Calculated properties

1. Ga3Au2PtMg3 (P-62m): r2SCAN mean Bader basin volume V_Bader of Mg 6.0 Å3, mean Bader basin volume V_Bader of Pt 26.0 Å3, mean Bader basin volume V_Bader of Au 30.6 Å3, mean Bader basin volume V_Bader of Ga 17.1 Å3
2. BiIn2Pt9 (P4/mmm): r2SCAN mean Bader basin volume V_Bader of Pt 17.5 Å3, mean Bader basin volume V_Bader of In 12.8 Å3, mean Bader basin volume V_Bader of Bi 16.4 Å3
3. Ga6Zn6Mg (P6/mmm): r2SCAN mean Bader basin volume V_Bader of Mg 7.8 Å3, mean Bader basin volume V_Bader of Zn 15.0 Å3, mean Bader basin volume V_Bader of Ga 19.6 Å3
4. rocksalt barium oxide: r2SCAN mean Bader basin volume V_Bader of Ba 25.0 Å3, mean Bader basin volume V_Bader of O 17.6 Å3
5. In3MgLa (I-4m2): r2SCAN mean Bader basin volume V_Bader of La 27.3 Å3, mean Bader basin volume V_Bader of Mg 8.0 Å3, mean Bader basin volume V_Bader of In 32.8 Å3
6. CuMnTe3 (P-1): r2SCAN mean Bader basin volume V_Bader of Cu 14.6 Å3, mean Bader basin volume V_Bader of Mn 12.6 Å3, mean Bader basin volume V_Bader of Te 32.6 Å3
7. NaTl3Te2 (C2/m): r2SCAN+rVV10 mean Bader basin volume V_Bader of Na 10.7 Å3, mean Bader basin volume V_Bader of Tl 36.7 Å3, mean Bader basin volume V_Bader of Te 47.8 Å3
8. defect chalcopyrite HgIn2Te4 (I-4): r2SCAN+rVV10 mean Bader basin volume V_Bader of Hg 29.4 Å3, mean Bader basin volume V_Bader of In 24.6 Å3, mean Bader basin volume V_Bader of Te 41.8 Å3
9. tetragonal VPbO3: r2SCAN+U mean Bader basin volume V_Bader of Pb 20.7 Å3, mean Bader basin volume V_Bader of V 7.9 Å3, mean Bader basin volume V_Bader of O 13.3 Å3
10. Cs2RbK3Br6 (C2/m): r2SCAN+rVV10 mean Bader basin volume V_Bader of Cs 39.7 Å3, mean Bader basin volume V_Bader of Rb 30.3 Å3, mean Bader basin volume V_Bader of K 22.6 Å3, mean Bader basin volume V_Bader of Br 48.4 Å3
11. Ga2AgSc8 (C2/m): r2SCAN mean Bader basin volume V_Bader of Sc 16.1 Å3, mean Bader basin volume V_Bader of Ag 39.0 Å3, mean Bader basin volume V_Bader of Ga 36.3 Å3
12. AuZr (P4/nmm): r2SCAN mean Bader basin volume V_Bader of Zr 16.6 Å3, mean Bader basin volume V_Bader of Au 22.7 Å3
13. Ti2ZrMgC (P4/mmm): r2SCAN mean Bader basin volume V_Bader of Mg 6.7 Å3, mean Bader basin volume V_Bader of Zr 24.1 Å3, mean Bader basin volume V_Bader of Ti 17.2 Å3, mean Bader basin volume V_Bader of C 18.3 Å3
14. Ga6Cu3Ca2 (P-62m): r2SCAN mean Bader basin volume V_Bader of Ca 13.9 Å3, mean Bader basin volume V_Bader of Cu 18.4 Å3, mean Bader basin volume V_Bader of Ga 19.3 Å3
15. CrTaB2 (Amm2): r2SCAN mean Bader basin volume V_Bader of Ta 12.0 Å3, mean Bader basin volume V_Bader of Cr 9.7 Å3, mean Bader basin volume V_Bader of B 8.8 Å3
16. PtIrWNb (Pmmm): r2SCAN mean Bader basin volume V_Bader of Nb 12.0 Å3, mean Bader basin volume V_Bader of W 14.3 Å3, mean Bader basin volume V_Bader of Ir 17.8 Å3, mean Bader basin volume V_Bader of Pt 17.8 Å3